MgRuNiAl (F4̄3m) by PET-OMat-S (machine-learned potential) -> unit-cell volume 216.3 Å³, number of formula units Z 4, volume per atom 13.52 Å³
CsBr₃ (R3̄m) by MS2 -> unit-cell volume (hexagonal axes) 715.6 Å³, number of atoms in the cell 12, volume per atom 59.63 Å³